DFT results

crystal	functional	result
low cristobalite (SiO2)	PBEsol	unit cell volume (Z = 4) 179.2 Å³; volume per atom 14.93 Å³
normal spinel MgGa2O4	r2SCAN+rVV10	unit cell volume 577.9 Å³; number of formula units Z 8